Computed values

Compound	Space group	Functional	Remark	Result
Ta4SnC2As	P-6m2	PET-MAD-S 1.6 (machine-learned potential)	-	cell volume 120.2 Å³; number of formula units Z 1
monoclinic TaNbW2Si4C8	Cm	PBEsol	-	cell volume 376.1 Å³; number of formula units Z 2
tetragonal Lu4Ir2AgAuC2	I4/mmm	HISS	-	cell volume 363.0 Å³; number of atoms in the cell 20
orthorhombic Ca2Pd2Mg	Immm	LDA	-	cell volume (10 atoms) 211.6 Å³; volume per atom 21.16 Å³
CrAl4	I4/m	r2SCAN	doubtful: it relaxed to a cell whose proportions differ from the given one's by over 8%	cell volume 149.0 Å³; number of formula units Z 2
orthorhombic TaMoZnPt	Pmmm	r2SCAN	-	cell volume 61.69 Å³; number of atoms in the cell 4
tetragonal Ba3GeO5	I4/mcm	r2SCAN+rVV10	-	cell volume 612.7 Å³; number of formula units Z 4
Ti4CoIr3	Cmmm	PBEsol	-	cell volume (16 atoms) 227.6 Å³
tetragonal ReNCl4 (rhenium nitride tetrachloride)	I4	rev-vdW-DF2	-	cell volume 271.4 Å³; number of atoms in the cell 12
Bi5Sb3S12	Pm	PBEsol	-	cell volume 480.1 Å³; number of atoms in the cell 20
LuInOS	Cmme	SevenNet-0 (machine-learned potential)	-	cell volume (Z = 4) 294.8 Å³; volume per atom 18.43 Å³
HgZnSe2	P3m1	r2SCAN	-	cell volume 103.9 Å³; number of formula units Z 1; volume per atom 25.96 Å³
trigonal ZnAl2S4 (zinc thioaluminate)	P3m1	r2SCAN	-	cell volume (7 atoms) 137.9 Å³
orthorhombic SrLaGaO4 (strontium lanthanum gallate)	Cmcm	HSEsol	-	cell volume 361.8 Å³; number of atoms in the cell 28
tetragonal Ca6HfSe6S2	I4/mmm	HSE06	-	cell volume (Z = 2) 797.4 Å³
orthorhombic Li2GeO3 (lithium metagermanate)	Cmc21	r2SCAN	-	cell volume (24 atoms) 253.4 Å³; volume per atom 10.56 Å³
monoclinic In3Li5O4	C2/m	PBE	-	cell volume 336.6 Å³; number of formula units Z 2; volume per atom 14.02 Å³
MgZnO2	C2	PBEsol	-	cell volume (24 atoms) 284.6 Å³; volume per atom 11.86 Å³
triclinic BaB2ZrS3O3	P1	MACE-MPA-0 (machine-learned potential)	-	cell volume (10 atoms) 178.4 Å³
monoclinic BeHf6N4	C2/m	r2SCAN	-	cell volume 293.3 Å³; number of formula units Z 2
CdZn2P2	P-42m	WC	-	cell volume 192.9 Å³; number of formula units Z 2
rhombohedral TaNbCN	R-3m	SevenNet-0 (machine-learned potential)	-	cell volume (hexagonal axes, Z = 6) 269.5 Å³; volume per atom 11.23 Å³
Ti3NiZn2	P4/mmm	r2SCAN	-	cell volume 88.74 Å³; number of formula units Z 1
orthorhombic Yb3Ag2HgGe3	Amm2	LDA	-	cell volume (Z = 2) 350.7 Å³
cubic Sr2Au6Ge	Fm-3m	MS1	-	cell volume 793.1 Å³; number of atoms in the cell 36
tetragonal Co4Ni4N	I4/mmm	SevenNet-l3i5 (machine-learned potential)	-	cell volume 186.6 Å³; number of formula units Z 2
cubic ZrCu2Zn	Fm-3m	r2SCAN+SOC	-	cell volume (16 atoms) 233.7 Å³
hexagonal Zr3Ga3C5	P63/mmc	r2SCAN	-	cell volume 276.1 Å³; number of atoms in the cell 22; volume per atom 12.55 Å³
rhombohedral InSbF6	R-3	SevenNet-l3i5 (machine-learned potential)	-	cell volume (hexagonal axes) 414.3 Å³; number of atoms in the cell 24
CoRu2Si6	Immm	PBEsol	-	cell volume (Z = 2) 248.0 Å³
BC8 tin	-	WC	-	cell volume (16 atoms) 499.4 Å³
monoclinic Rb2TlNpBr6	P21/c	r2SCAN+rVV10	-	cell volume 753.6 Å³; number of atoms in the cell 20; volume per atom 37.68 Å³